Q: What does r2SCAN meta-GGA give for the copper niobium oxide CuNb3O8 (P21/c, No. 14) (temperature: 300 K)?
A: The frequency at 50% cumulative lattice thermal conductivity is 53 cm^-1 and the frequency at 90% cumulative lattice thermal conductivity is 200 cm^-1.

Task: estimate the r2SCAN meta-GGA result for the barium platinum fluoride BaPtF (R-3m, No. 166) (temperature: 600 K).
Answer: frequency at 50% cumulative lattice thermal conductivity 46 cm^-1 and frequency at 90% cumulative lattice thermal conductivity 93 cm^-1